Calculated properties

Compound, Space group, Case, Theory, Remark, Result
two-layer Mg2Tl2Se5, -, -, r2SCAN+rVV10, this method failed a lab check: work of separation, energy per unit area required to separate the layers 0.28 J/m²
MgHgSeS, R3m, electrons in the conduction band, r2SCAN + spin-orbit coupling, "The undoped crystal's own electrons and holes change the coefficient by 10 μV/K or more up to 10¹⁸ per cm³ at 900 K, and the second set's often at heavier doping and lower temperature too. Those values hang on the gap, and on giving electrons and holes the same relaxation time. r2SCAN usually makes a gap too narrow. HSE06 gives these bands a gap of 1.12 eV", "S (600 K, doping 1e+18 cm⁻³) -309 μV K⁻¹; S (600 K, doping 1e+19 cm⁻³) -137 μV K⁻¹; S (600 K, doping 1e+20 cm⁻³) -45 μV K⁻¹"
Cs2NaPu3O12, R-3m, -, r²SCAN, -, Pu spin moment magnitude (with SOC) 0.95 Bohr magnetons; net spin magnetic moment including spin–orbit interaction 0.97 μB per formula unit
BiNi2Se3, P-3m1, -, r²SCAN, -, nearest-neighbour Ni–Se distance 2.36 Å; nearest-neighbour Bi–Ni distance 2.74 Å
Fe3Ni, I4/mmm, -, r²SCAN, -, "optical dielectric constant (real part, 633 nm) -5.9; imaginary part of the relative permittivity at 633 nm 20"
Nb6RhIr, Pm-3, -, r²SCAN, "metallic, and in good metals electrons carry most of the heat", Pugh's ductility index (B/G) 2.18; v_l 5.89 km/s; transverse sound velocity 3.15 km/s; average elastic wave velocity v_m 3.51 km/s; Debye temperature (Θ_D) 406 K; minimum lattice thermal conductivity 1.0 W m-1 K-1
Au2Sn3Pb, Pn-3m, -, HISS, -, softest optical mode frequency at q = 0 (negative if unstable) 30.01 cm^-1
Cr3ReO8, P-3m1, -, HSE06, the magnetic order is undecided, net spin moment 0.00 μ_B/atom
Sc4ZrZn, P4/mmm, -, r²SCAN, -, second-order elastic constant C11 118 GPa; second-order elastic constant C12 27.2 GPa; second-order elastic constant C13 50.3 GPa; second-order elastic constant C33 93.8 GPa; second-order elastic constant C44 57.6 GPa; second-order elastic constant C66 29.1 GPa
Ni2AlSi, P63/mmc, -, r²SCAN, -, volume 12.0 Å³ per atom
beta-sodium thiophosphate, -, -, r²SCAN, -, optical permittivity ε_opt 3.91; lattice contribution to the static dielectric constant 7.24; optical refractive index 1.98; n_max − n_min 0.000; sub-gap reflectivity R 0.108; optical polarizability 20.0 Å³ per formula unit
Al4AsSb3, P3m1, -, vdW-DF-cx, -, theoretical lowest direct bandgap 0.333 eV